Computed values

formula & symmetry & functional & remark & result \\
\hline
HfWO₄ & Pmn2₁, no. 31 & PET-MAD-S 1.6 (machine-learned potential) & - & volume of the unit cell 143.2 Å³; number of formula units Z 2 \\
XeC₂O₄F₂ & C2/m, no. 12 & PET-OMat-S+D3(BJ) (machine-learned potential) & - & volume of the unit cell 338.5 Å³; number of atoms in the cell 18; volume per atom 18.81 Å³ \\
Ti₄MoN₄ & I4/m, no. 87 & DFT (PBEsol) & - & volume of the unit cell 183.5 Å³; number of formula units Z 2; volume per atom 10.20 Å³ \\
HfZrTi₂O₈ & Pmm2, no. 25 & DFT (PBEsol) & - & volume of the unit cell 124.1 Å³; number of atoms in the cell 12 \\
Ag₅Sn & R32, no. 155 & rSCAN & - & volume of the unit cell (hexagonal axes, Z = 3) 327.6 Å³ \\
Pb₃P₂S₈ & P2₁3, no. 198 & r2SCAN+rVV10 & - & volume of the unit cell 1306 Å³; number of formula units Z 4; volume per atom 25.12 Å³ \\
Ni3PdGe4 & P21/m & DFT (r2SCAN) & - & volume of the unit cell 224.5 Å³; number of atoms in the cell 16 \\
AlB2-type MgB₂ & - & vdW-DF3-opt2 & - & volume of the unit cell (3 atoms) 28.56 Å³; volume per atom 9.519 Å³ \\
Na₂Li₂HfS₂O₂ & C2/m, no. 12 & DFT (r2SCAN) & - & volume of the unit cell (Z = 2) 264.8 Å³ \\
La₃Al₉Ge₂ & Immm, no. 71 & DFT (r2SCAN) & - & volume of the unit cell 591.6 Å³; number of atoms in the cell 28 \\
Mg₄Hg₃Ga & P4/mmm, no. 123 & r2SCAN+rVV10 & - & volume of the unit cell (Z = 1) 158.5 Å³; volume per atom 19.81 Å³ \\
TiReAs₂ & Pmc2₁, no. 26 & DFT (r2SCAN) & - & volume of the unit cell 129.9 Å³; number of atoms in the cell 8 \\
magnetite (Fe3O4) & Fd-3m & PET-OMat-S (machine-learned potential) & not the ground state & volume of the unit cell 639.8 Å³; number of formula units Z 8 \\
YZrAsS5 & P21/c & r2SCAN+rVV10 & - & volume of the unit cell (Z = 4) 676.8 Å³; volume per atom 21.15 Å³ \\
TiV3O8 & Cmmm & CHGNet 0.3.0 (machine-learned potential) & - & volume of the unit cell 249.8 Å³; number of atoms in the cell 24 \\
Zn₅HgS₆ & P3m1, no. 156 & DFT (LDA) & - & volume of the unit cell (12 atoms) 235.2 Å³ \\